Calculated properties

[r2SCAN] Sc₃Mg₂Zr₂Nb₄Al₉ in R3m: formation energy = -0.39 eV per atom
[r2SCAN] VCr₂SiB₅ in Pmm2, spin polarization neglected: formation energy = -0.33 eV per atom
[LDA] ScCu₂Al₃ in P6/mmm (remark: doubtful: it includes the strain energy of another functional's geometry): formation energy = -0.35 eV per atom
[r²SCAN+SOC] TaTi₇N₄ in P3m1: formation energy = -1.40 eV per atom
[MS-PBEl] Rh3Mg2In in P4/mmm (remark: doubtful: it includes the strain energy of another functional's geometry): formation energy = -0.47 eV per atom
[optB88-vdW] Pd₃Sn₄ in R-3m (remark: doubtful: it includes the strain energy of another functional's geometry): formation energy = -0.34 eV per atom
[r²SCAN+rVV10] SrVO3F in Pnma: formation energy = -3.22 eV per atom
[r²SCAN+rVV10] NbIn₃₁Sn₁₆S₁₆ in P1, spin polarization neglected: formation energy = -0.26 eV per atom
[PET-OMat-S (machine-learned potential)] ZnScSe₂ in R-3m: formation energy = -1.00 eV per atom
[r2SCAN] CaCeNb₂O₈ in I-4: formation energy = -3.25 eV per atom
[r2SCAN] CdGe₄As₂ in I4₁/amd: formation energy = -0.04 eV per atom
[PBEsol] PtPd2Ni4 in R3m, spins ferromagnetic: formation energy = 0.05 eV per atom